Rb₂TaSbO₆ (Fm-3m)
functional: r²SCAN
ρ: 7.27 g/cm^3
formation energy with respect to competing phases: 58 meV/atom
atomization energy per atom: 5.14 eV per atom

Zn₄MnS₅ (P3m1), temp. 300 K
functional: r²SCAN
upper cut-off frequency enclosing 50% of the integrated spectral thermal conductivity κ(ω) for 100 nm grains: 70 cm-1
upper cut-off frequency enclosing 90% of the integrated spectral thermal conductivity κ(ω) for 100 nm grains: 140 cm-1

Tl₃Mn₂VF₉ (P-3m1)
functional: HSE06
magnitude of the largest Mn magnetic moment within atomic spheres: 4.27 μB
magnitude of the largest V magnetic moment within atomic spheres: 2.29 μB

MoAgPt (Cmmm)
functional: r²SCAN
mean density of states in a window of roughly ±0.2 eV centred on E_F: 0.715 states/eV per atom
Hill-averaged shear modulus G_H: 73.36 GPa
modulus of elasticity (Hill average): 195.6 GPa
polycrystalline Poisson's ratio ν (Hill average): 0.333
polycrystalline longitudinal sound velocity: 4.585 km/s
transverse elastic wave velocity in the polycrystal: 2.293 km/s

thulium oxysulfide (P-3m1), temp. 600 K
functional: r²SCAN
phonon thermal conductivity: 7.3 W/mK
lattice thermal conductivity without isotope scattering: 7.3 W/mK
lattice thermal conductivity at a crystallite size of 100 nm: 5.0 W/mK
phononic thermal diffusivity: 2.9 mm²/s
volumetric heat capacity at constant volume: 2.55 MJ/(m³ K)
heat-capacity-weighted anharmonic linewidth (% of frequency): 2.5

Na₃GaP₂ (Ibam)
functional: r²SCAN
band gap pressure coefficient: 15.9 meV/GPa
calculated V(dE_g/dV): -0.40 eV
inverse volume compressibility: 25.3 GPa

Y3Au4Ge2Si2 (Immm)
functional: r²SCAN
unscreened free-electron (Drude) plasma energy: 2.89 eV
lowest principal unscreened plasma frequency: 2.13 eV
energy of the lowest plasmon mode: 14.80 eV
fraction of incident sunlight absorbed by an opaque specimen: 49 %
visible light transmittance of a 10 nm film: 22 %
hyperbolic spectral bandwidth Δ(ħω): 0.00 eV

Tl₂RuF₆ (C2/m)
functional: r²SCAN
electron band mass: 31.00 m0